Calculated properties

compound & symmetry & functional & other spins edge below the valence band top [eV] & other spins edge above the conduction band bottom [eV] \\
\hline
PuCuFrS$_3$ & No. 63 & r2SCAN+rVV10 & 0.39 & 1.32 \\